DFT results

Compound & Symmetry & Theory & Result \\
\hline
Ti6BSi2 & P-62m, no. 189 & MACE-MPA-0 (machine-learned potential) & volume of the unit cell 131.6 Å³; number of atoms in the cell 9 \\
thallium calcium telluride Tl2CaTe2 & R-3m, no. 166 & rev-vdW-DF2 & conventional cell volume (hexagonal axes) 521.1 Å³; number of atoms in the cell 15 \\
PbHg10RuSe4S8 & P1 & r2SCAN+rVV10 & unit cell volume 567.6 Å³; number of atoms in the cell 24 \\
Ag-Ni-Ga-Al compound AgNiGaAl & P4mm, no. 99 & SCAN & volume of the unit cell 55.27 Å³; number of atoms in the cell 4; volume per atom 13.82 Å³ \\
Zn4S3Te & Cm, no. 8 & r2SCAN & volume of the conventional unit cell 346.7 Å³; number of formula units Z 2 \\
B1 caesium fluoride & - & LDA & unit cell volume 197.8 Å³; number of formula units Z 4; volume per atom 24.72 Å³ \\
GaIn4P2Sb3 & R3m, no. 160 & PBE+D3(BJ) & unit-cell volume (hexagonal axes) 905.9 Å³; number of atoms in the cell 30 \\
SrBaSe2O8 & R-3, no. 148 & MACE-MPA-0+D3(BJ) (machine-learned potential) & cell volume (hexagonal axes, 36 atoms) 574.1 Å³ \\
CsLi4Cl5 & P4/nmm & PBE & cell volume V (20 atoms) 443.0 Å³ \\
Y2SSeH2 & P-3m1 & MACE-MPA-0+D3(BJ) (machine-learned potential) & volume of the unit cell 94.28 Å³; number of atoms in the cell 6 \\
Hf-Zn compound HfZn & Pm-3m, no. 221 & r2SCAN & conventional cell volume (2 atoms) 35.26 Å³ \\
Sr2ZnO2ClBr & I4mm & GAM & unit cell volume (14 atoms) 288.6 Å³ \\
BaCoSiO4 (barium cobalt orthosilicate) & P1, no. 1 & r2SCAN+U & conventional cell volume 211.3 Å³; number of atoms in the cell 14; volume per atom 15.09 Å³ \\
sodium iron iodide NaFeI4 & I-4, no. 82 & PET-OMat-S (machine-learned potential) & volume of the unit cell 601.8 Å³; number of atoms in the cell 12; volume per atom 50.15 Å³ \\
Heusler GaMnCo2 & Fm-3m, no. 225 & PBEsol & volume of the conventional unit cell (Z = 4) 178.7 Å³ \\
cobalt nickel oxide CoNiO2 & P2/m, no. 10 & PBE & unit-cell volume 37.34 Å³; number of formula units Z 1 \\
PdS & P63/mmc & LDA & unit cell volume (4 atoms) 61.73 Å³; volume per atom 15.43 Å³ \\
SrNiRuB2 & P4/nmm & PBEsol & unit-cell volume 150.9 Å³; number of atoms in the cell 10 \\
hafnium tin oxide HfSn3O8 & P2, no. 3 & r2SCAN+rVV10 & cell volume 142.6 Å³; number of atoms in the cell 12 \\
PuH3 (plutonium(III) hydride) & P6_3/mmc, no. 194 & PBEsol & unit cell volume (Z = 2) 76.47 Å³ \\
CaBa2SeO6 & Fm-3m, no. 225 & PBE & volume of the unit cell 567.6 Å³; number of formula units Z 4; volume per atom 14.19 Å³ \\
LuTaO4 (lutetium orthotantalate) & P2_1, no. 4 & MACE-MPA-0 (machine-learned potential) & volume of the conventional unit cell 142.0 Å³; number of atoms in the cell 12; volume per atom 11.83 Å³ \\
Ga3AlP2Bi2 & R3m, no. 160 & HSE06 & unit cell volume (hexagonal axes) 621.0 Å³; number of formula units Z 3; volume per atom 25.88 Å³ \\
tungsten molybdenum iron boride WMoFeB2 & Imm2, no. 44 & r2SCAN & conventional cell volume 103.5 Å³; number of formula units Z 2 \\
Ca-Ir-Pd compound CaIrPd & Imma, no. 74 & BLYP & unit cell volume 234.2 Å³; number of formula units Z 4 \\
BiSb3S6 & Cm, no. 8 & PET-OMAD-S+D3(BJ) (machine-learned potential) & volume of the conventional unit cell 462.9 Å³; number of formula units Z 2 \\
Ti-Cd-In compound Ti10CdIn & C2/m, no. 12 & optPBE-vdW & conventional cell volume (24 atoms) 429.3 Å³; volume per atom 17.89 Å³ \\
KAlBiH & P3m1 & r2SCAN+D3(BJ) & unit-cell volume 102.6 Å³; number of formula units Z 1; volume per atom 25.65 Å³ \\
potassium calcium cadmium telluride K2CaCd2Te4 & C2/m, no. 12 & MACE-MPA-0 (machine-learned potential) & unit cell volume (18 atoms) 656.4 Å³ \\
magnesium molybdenum oxide Mg3MoO6 & R3, no. 146 & MACE-MPA-0 (machine-learned potential) & cell volume V (hexagonal axes) 329.1 Å³; number of atoms in the cell 30 \\
Cu2CdGeSTe3 & Cm & PBEsol & unit cell volume 408.5 Å³; number of formula units Z 2 \\
rock salt calcium monoselenide & Fm-3m, no. 225 & r2SCAN & unit cell volume 209.8 Å³; number of atoms in the cell 8 \\